Calculated properties

tetragonal Ba2AuO4 (I4/mmm) by PBEsol → ω_log 32.5 meV, clean-limit London penetration depth 59 nm, intrinsic coherence length ξ_0 1165 nm, λ_ep⟨(ħω)²⟩ 723 meV²